Within r2SCAN, Na1 O5 Pu1 Zn1 (space group C2/c) is found to have a magnitude of the Pu spin magnetic moment with spin-orbit coupling of 1.04 Bohr magnetons.
Os2 U1 Zn20 (space group Fd-3m) was studied in r2SCAN, where its magnitude of the U spin magnetic moment with spin-orbit coupling equals 2.11 Bohr magnetons.
Co2 F7 Rb2 Tl1 (space group Imm2) was studied in r²SCAN+U, where its magnitude of the Co spin magnetic moment with spin-orbit coupling equals 2.63 Bohr magnetons.
Ir2 Mn1 Mo1 (space group P4/mmm) was studied in r2SCAN, where its magnitude of the Mo spin magnetic moment with spin-orbit coupling equals 0.88 Bohr magnetons, its magnitude of the Mn spin magnetic moment with spin-orbit coupling equals 2.96 Bohr magnetons, its magnitude of the Ir spin magnetic moment with spin-orbit coupling equals 0.20 Bohr magnetons and its spin contribution to the total magnetic moment with SOC equals 1.47 μB per formula unit.
KCuTiTeSe2 (space group Cmcm) was studied in r²SCAN+rVV10, where its magnitude of the Ti spin magnetic moment with spin-orbit coupling equals 0.19 Bohr magnetons.
Li1 Np3 Rb4 S8 (space group R-3m) was studied in r²SCAN+rVV10, where its magnitude of the Np spin magnetic moment with spin-orbit coupling equals 3.04 Bohr magnetons and its spin contribution to the total magnetic moment with SOC equals 9.59 μB per formula unit.
Within r²SCAN+U, Ac3 Fe2 O9 Zn1 (space group P-3m1) is found to have a magnitude of the Fe spin magnetic moment with spin-orbit coupling of 3.74 Bohr magnetons and a spin contribution to the total magnetic moment with SOC of 8.99 μB per formula unit.
Na1 Rb1 Te3 V1 (space group Cmcm) was studied in r²SCAN+rVV10, where its magnitude of the V spin magnetic moment with spin-orbit coupling equals 1.39 Bohr magnetons.
Within r2SCAN, Ce2USe3S3 (space group P-62m) is found to have a magnitude of the Ce spin magnetic moment with spin-orbit coupling of 0.54 Bohr magnetons, a magnitude of the U spin magnetic moment with spin-orbit coupling of 1.31 Bohr magnetons and a spin contribution to the total magnetic moment with SOC of 1.93 μB per formula unit.
Cu2 O9 Ra4 Sc2 (space group Fmmm) was studied in r²SCAN+U, where its magnitude of the Cu spin magnetic moment with spin-orbit coupling equals 0.43 Bohr magnetons.
Within r2SCAN, Ba2 Hf1 O6 Ru1 (space group Fm-3m) is found to have a magnitude of the Ru spin magnetic moment with spin-orbit coupling of 1.13 Bohr magnetons and a spin contribution to the total magnetic moment with SOC of 1.99 μB per formula unit.
Within r²SCAN+rVV10, H2 O4 Pu1 (space group C2/m) is found to have a magnitude of the Pu spin magnetic moment with spin-orbit coupling of 1.55 Bohr magnetons.
Within r²SCAN+rVV10, Rb1 Te3 U1 Zn1 (space group P2$_1$/m) is found to have a magnitude of the U spin magnetic moment with spin-orbit coupling of 2.61 Bohr magnetons and a spin contribution to the total magnetic moment with SOC of 2.88 μB per formula unit.
Within r2SCAN, Ce1 O1 Te2 V1 (space group C2/m) is found to have a magnitude of the Ce spin magnetic moment with spin-orbit coupling of 0.79 Bohr magnetons and a spin contribution to the total magnetic moment with SOC of 3.17 μB per formula unit.
Hf2TiPd9 (space group P4/mmm) was studied in r2SCAN, where its magnitude of the Ti spin magnetic moment with spin-orbit coupling equals 0.34 Bohr magnetons and its spin contribution to the total magnetic moment with SOC equals 0.31 μB per formula unit.
Within r²SCAN+rVV10, Mn1 Se6 Sn2 Tl3 (space group C2/m) is found to have a magnitude of the Mn spin magnetic moment with spin-orbit coupling of 4.32 Bohr magnetons.